DFT results

- La2CuIn7 (space group P4mm): r2SCAN meta-GGA reflectance (450 nm) 64 %, reflectance (550 nm) 62 %, reflectance (633 nm) 62 %, reflectance (650 nm) 62 %
- MgLaY (space group I4mm), +1.12% shear, axes [110] and [001]: HSE06 hybrid DFT computed band gap 0.00 eV
- LiLa(CN$_2$)$_2$ (space group P2$_1$/m): r2SCAN meta-GGA volume 12.8 Å³/atom
- Pt5InP (space group P4/mmm): r²SCAN+SOC (remark: The undoped crystal's own electrons and holes change the coefficient by 10 μV/K or more up to 10²⁰ per cm³ at 300 K, up to 10²¹ at 600 K and up to 10²¹ at 900 K, and the second set's often at heavier doping and lower temperature too. Those values, of which some even have their sign reversed, hang on the overlap, and on giving electrons and holes the same relaxation time. r2SCAN can close a real gap. HSE06 gives these bands no gap) undoped Seebeck coefficient with scattering by density of states (300 K) -7 μV/K, undoped Seebeck coefficient with scattering by density of states (600 K) -2 μV/K, undoped Seebeck coefficient with scattering by density of states (900 K) -1 μV/K
- ScB$_4$ (space group P4/mbm), (221) surface: r2SCAN meta-GGA work function 4.16 eV
- ScAlTeO6 (space group P-31c), Zr on Sc's site, in the growth that favours it most: r²SCAN with HSE06 band edges formation energy with Fermi level at valence band top (charge +1) -2.43 eV, formation energy with Fermi level at valence band top (charge -1) 5.97 eV
- Y4GaSb (space group C2/c): r2SCAN meta-GGA magnetic moment 0.43 μB/atom
- PrPt$_4$B (space group P6/mmm): r2SCAN meta-GGA reflectance (450 nm) 55 %, reflectance (550 nm) 60 %, reflectance (633 nm) 61 %, reflectance (650 nm) 62 %
- Li$_2$Cu$_2$SeTe (space group P$\bar{6}$m2): PET-MAD-S 1.6 (machine-learned potential) lowest optical phonon at the zone centre (negative if imaginary) -64.99 cm⁻¹
- SrFe(PO$_4$)F$_2$ (space group P2$_1$/c): r²SCAN+U shifted to the HSE06 gap refractive index at long wavelengths 1.72, electronic permittivity 2.96, refractive index at 589 nm 1.75, birefringence at long wavelengths 0.094, birefringence at 589 nm 0.116, Abbe number 27
- Cd$_4$ZnS$_5$ (space group R3m): r2SCAN meta-GGA density 4.64 g/cm³, energy above competing phases 24 meV/atom, cohesive energy 2.86 eV/atom
- CaCdAsH (space group R$\bar{3}$m): r2SCAN meta-GGA field gradient Vzz (Cd) -0.35 ×10²¹ V/m², field gradient's asymmetry (Cd) 0.00, field gradient Vzz (As) -8.28 ×10²¹ V/m², field gradient's asymmetry (As) 0.00, quadrupole coupling size (As) 62.3 MHz, highest NQR line (As) 31.1 MHz
- InGaAl4N5As (space group Cm): HSE06 hybrid DFT volume 12.9 Å³/atom
- Cd$_2$HgZnSe$_4$ (space group P$\bar{4}$m2): Stillinger-Weber (force field) lowest optical phonon at the zone centre (negative if imaginary) 54.13 cm⁻¹
- Zr$_4$NiCu (space group I422): r2SCAN meta-GGA elastic constant (C11) 152 GPa, elastic constant (C12) 123 GPa, elastic constant (C13) 96.3 GPa, elastic constant (C33) 136 GPa, elastic constant (C44) 21.8 GPa, elastic constant (C66) 6.5 GPa
- BaYCuSe3 (space group Cmcm), Ba vacancy, in the growth that favours it most: r²SCAN+rVV10 with HSE06 band edges (remark: further charges may be stable) formation energy with Fermi level in mid gap 0.11 eV